compound & symmetry & case & theory & remark & result \\
\hline
germanium oxide & C2 & - & DFT-r2SCAN & - & m$_e$* 0.48 m0 \\
ScRu on an InGaAs$_2$ (110) substrate & - & - & r²SCAN with HSE06 band edges & this method failed its lab check & barrier height Φ$_{Bn}$ -0.11 eV; barrier height Φ$_{Bp}$ 0.63 eV \\
Ca2NiF6 & P42/mnm & - & DFT-HSE06 & - & maximum absolute local magnetic moment on Ni (atomic-sphere integration) 1.77 μB \\
ZnCo$_2$Cl$_6$ & C2/c & - & r²SCAN+U+rVV10 shifted to the HSE06 gap & - & direct absorption onset at α = 1 μm⁻¹ 4.60 eV; computed optical absorption onset relative to E$_g$ 0.05 eV; direct absorption onset at α = 10 μm⁻¹ 4.73 eV; direct absorption coefficient at 589 nm 0.00 per μm; ideal solar cell efficiency for a 0.5 μm thick absorber with direct absorption only 0.0 % \\
YVB$_4$ & P6/mmm & (11$\bar{2}$2) surface & DFT-r2SCAN & - & surface energy γ 2.44 J m-2 \\
Cr4Sn & I4/m & - & DFT (LDA) & - & density of states within about 0.2 eV of the Fermi energy 0.574 states/eV per atom \\
Hf2WZn & P4/mmm & - & DFT-r2SCAN & - & computed E$_g$ 0.00 eV \\
BaRhGa3 & Imma & - & DFT-r2SCAN & - & imaginary part of the interband dielectric function at 3 eV 13; imaginary part of the interband dielectric function at 5 eV 5.5 \\
titanium triselenide & P2$_1$/m & - & r²SCAN+rVV10 & - & ΔH$_f$ -0.96 eV/atom \\
Bi2ScIrO8 & Cmmm & 193Ir Mössbauer spectrum & DFT-r2SCAN & - & Ir Mössbauer isomer shift with respect to iridium metal -0.40 mm/s \\
Y$_4$Pd$_3$Ge & Pmm2 & - & DFT-r2SCAN & - & number of 4p electrons per germanium atom in filled states 3.2; centre of gravity of the occupied Ge 4p states with respect to the Fermi energy -2.27 eV \\
WNbS$_3$Te & P3m1 & - & DFT-PBEsol & - & density of states within about 0.2 eV of the Fermi energy 0.474 states/eV per atom \\
Hf$_3$Ni$_4$Si$_2$ & P$\bar{6}$2m & - & DFT-r2SCAN & - & bulk modulus B$_0$ 181 GPa \\
ZrMoSe$_3$Te & P3m1 & - & rVV10 & - & min. optical phonon freq. at Γ (imag. as negative) 17.96 cm^-1 \\
FeOCl-type titanium nitride iodide & - & - & r²SCAN + spin-orbit coupling & The undoped crystal's own electrons and holes change the coefficient by 10 μV/K or more up to 10¹⁹ per cm³ at 300 K, up to 10²⁰ at 600 K and up to 10²⁰ at 900 K, and the second set's often at heavier doping and lower temperature too. Those values, of which some even have their sign reversed, hang on the gap, and on giving electrons and holes the same relaxation time. r2SCAN usually makes a gap too narrow. HSE06 gives these bands a gap of 0.47 eV & intrinsic c-axis thermopower at room temperature 208 μV K⁻¹; intrinsic c-axis thermopower at 600 K 222 μV K⁻¹; intrinsic c-axis thermopower at 900 K 231 μV K⁻¹ \\
Co$_3$Ga$_2$Ge$_2$ & Immm & - & DFT-r2SCAN & - & T$_C$ 234 K; mean-field transition temperature T$_{MF}$ 313 K; asymptotic Curie temperature 313 K; magnon band width 403 meV \\
CuZnCr$_4$Se$_8$ & F$\bar{4}$3m & - & DFT-r2SCAN & - & number of 3d electrons per copper atom in filled states 9.7; centre of gravity of the occupied Cu 3d states with respect to the Fermi energy -2.02 eV; number of 3d electrons per zinc atom in filled states 10; centre of gravity of the occupied Zn 3d states with respect to the Fermi energy -7.08 eV; number of 3d electrons per chromium atom in filled states 4.7; centre of gravity of the occupied Cr 3d states with respect to the Fermi energy -2.13 eV \\
ZnAl$_2$TeSe$_3$ & P1 & n-type carriers & r²SCAN + spin-orbit coupling & - & thermopower S with 1e+18 carriers/cm³ at 900 K -533 μV K⁻¹; thermopower S with 1e+19 carriers/cm³ at 900 K -341 μV K⁻¹; thermopower S with 1e+20 carriers/cm³ at 900 K -185 μV K⁻¹ \\
MoFeGa & P$\bar{6}$2m & - & DFT-r2SCAN & - & ρλ along the worst axis 33.1 ×10⁻¹⁶ Ω m² \\
YBS$_3$ & C2/m & +2.25% biaxial strain in the (001) plane, other dimensions held & DFT-HSE06 & - & min. optical phonon freq. at Γ (imag. as negative) 98.06 cm^-1 \\
samarium oxide bromide & P4/nmm & - & r²SCAN+rVV10 & - & bulk modulus B$_0$ 40 GPa \\
Mo$_4$CrSi$_3$ & I4/mcm & (110) surface, top layer a half-occupied layer of Si, then 2 Mo & DFT-r2SCAN & - & sphere-integrated magnetisation of the outermost chromium atoms 2.13 μB \\
Ca$_3$Ga$_2$Sn$_2$SiO$_{12}$ & I4$_1$/acd & at 600 K & DFT-r2SCAN & - & lattice thermal conductivity 3.3 W/(m K); lattice thermal conductivity without isotope scattering 3.3 W/(m K); lattice thermal conductivity κ$_L$ for 100 nm grains 2.6 W/(m K); lattice thermal diffusivity 1.1 mm²/s; constant-volume heat capacity 3.12 MJ/(m³ K); heat-capacity-weighted anharmonic phonon linewidth as a percentage of frequency 2.8 \\
Sc$_2$In$_4$O$_9$ & P$\bar{3}$c1 & scandium antisite on the indium site, site 4d at 1/3 2/3 0.31, in the growth that favours it most & r²SCAN with HSE06 band edges & - & defect formation enthalpy with the Fermi energy at midgap -0.06 eV \\
BeB$_2$O$_4$ & Pc & - & DFT-r2SCAN & - & D$_{calc}$ 3.20 g/cm3; formation energy with respect to competing phases 37 meV per atom; crystal binding energy relative to isolated atoms 6.60 eV/atom \\
Cs$_2$Zn$_3$SiAs$_4$ & C222 & - & r²SCAN+rVV10 & - & ΔH$_f$ -0.48 eV/atom \\
La$_2$IrAgGa & P2$_1$/m & - & DFT-r2SCAN & - & imaginary part of the interband dielectric function at 3 eV 12; imaginary part of the interband dielectric function at 5 eV 7.3 \\
CsNaSeCl6 & P312 & - & r²SCAN+rVV10 & - & m$_h$* (ab plane) 22 m0; m$_h$* (∥ c) 7.7 m0 \\
Sc5HfIn3 & P63/mcm & - & DFT-r2SCAN & - & magnetization M 0.17 μ_B/atom \\
V$_2$PdAuS$_4$ & P$\bar{3}$m1 & - & PET-MAD-S 1.6 (machine-learned potential) & - & ΔH$_f$ -0.85 eV/atom \\
Nb$_2$CoIrSn$_2$ & Pm & - & DFT-r2SCAN & - & cell volume per atom 18.7 Å³ per atom \\
2D heterostructure Mo$_x$W$_{1-x}$Te$_2$ (x = 0.5)/PtTeSe & - & - & r²SCAN+rVV10 with HSE06 band edges & this method failed a lab check: barrier for holes & valence band offset of PtTeSe with respect to Mo$_{0.5}$W$_{0.5}$Te$_2$ -0.479 eV \\